First-principles data

formula & symmetry & method & remark & result \\
\hline
VMoO5 & P4/n, #85 & r2SCANh & in its own antiferromagnetic order & total magnetic moment 0.00 μB per formula unit \\
LiSrMgGaS4 & I-4, #82 & r2SCAN & - & total spin moment 0.00 μB per formula unit \\
CaMnO3 & R-3 & r2SCAN+U & - & total magnetic moment per formula unit 0.00 μB \\
Cs2SrHgF6 & Fm-3m, #225 & r2SCAN & - & total spin moment per formula unit 0.00 μB \\
Sr2SbVO6 & Fm-3m, #225 & PBEsol & another spin order may be lower & net moment per formula unit 2.0 μB \\
Ca6ZrO8 & Fmmm, #69 & r2SCAN & - & magnetic moment 0.00 μB per formula unit \\
Ra2ZnTeO6 & P-3m1, #164 & r2SCAN & - & magnetic moment 0.00 μB/formula unit \\
Cu20Zn3Be7O40 & P3m1 & r2SCAN & - & net magnetic moment 4.00 μB per formula unit \\
LuRhPdGe2 & I-4m2, #119 & r2SCAN & - & M_tot 0.00 μB per formula unit \\
CaEuTi2O6 & I-42m & AM05+U & another spin order may be lower & magnetic moment 7.0 μB per formula unit \\
SrMnSn & P4/nmm, #129 & LDA & - & total spin moment 0.00 μB per formula unit \\
KYGeS4 & P21 & HSE06 & - & magnetic moment 0.00 μB per formula unit \\
CoNiCu & I4mm, #107 & AM05 & another spin order may be lower & total spin moment per formula unit 2.17 μB \\
Li4OsO5 & I4/m, #87 & r2SCAN & - & magnetic moment 0.00 μB per formula unit \\
TaPd3Pt4 & I4/mmm, #139 & r2SCAN & - & total spin moment per formula unit 0.00 μB \\
CaPd6Ag & P63/mmc, #194 & r2SCAN & - & total spin moment 0.00 μB/formula unit \\
Li2NiSc2O5 & R3m, #160 & r2SCAN & the magnetic order is undecided & total magnetic moment 2.0 μB per formula unit \\
Ca2CdZn3 & R-3m, #166 & r2SCAN & - & total magnetic moment 0.00 μB per formula unit \\
Ti2Mn3PdCd2 & Fmmm, #69 & PBEsol & doubtful; another spin order may be lower & magnetic moment 4.89 μB per formula unit \\
PbCrF6 & Fm-3m, #225 & PBEsol & another spin order may be lower & magnetic moment per formula unit 2.0 μB \\
PdO2 & Pa-3, #205 & r2SCAN & - & magnetic moment 0.00 μB per formula unit \\
PbBrF & P4/nmm, #129 & HSE06+D3 & - & net magnetic moment per f.u. 0.00 μB \\
CaTi4Sn3O12 & P-1, #2 & PBEsol & - & magnetic moment 0.00 μB/formula unit \\
PbO-type FeSe & - & PBE+U & in its own antiferromagnetic order & total spin moment 0.00 μB per formula unit \\
TlNiCo3O8 & C2/m & r2SCAN+U & - & magnetic moment 0.00 μB per formula unit \\
Na5Fe2Cr5O12 & C2, #5 & r2SCAN & another spin order may be lower & total magnetic moment 3.10 μB per formula unit \\
EuPd2Si2 & P4/nmm, #129 & PBEsol & another spin order may be lower & magnetic moment per formula unit 6.79 μB \\
montebrasite (LiAl(PO4)(OH)) & - & r2SCAN+rVV10 & - & magnetic moment per formula unit 0.00 μB \\
Mn2Fe(CN)6 & P-31m, #162 & r2SCAN & - & magnetic moment per formula unit 0.00 μB \\
InRuO3 & Pnma, #62 & r2SCAN+rVV10 & - & magnetic moment 1.0 μB per formula unit \\
MoF5 & C2/c, #15 & BEEF-vdW & - & magnetic moment per formula unit 1.00 μB \\
NaPaO3 & R-3 & r2SCAN & - & net magnetic moment 0.00 μB per formula unit \\